Computed values

| Crystal | Symmetry | Functional | Remark | Net magnetic moment [μB per formula unit] |
|---|---|---|---|---|
| N2VZr | P4/mmm, tetragonal | GGA-PBE | doubtful; another spin order may be lower | 1.26 |
| Mn6GeSi | P4/mmm | GGA-PBE | not the ground state | 10.48 |
| β-CuGaO2 | - | r2SCAN+U | - | 0.00 |
| F6FeMnRb | P4/nmm, tetragonal | r2SCAN+U | - | 0.00 |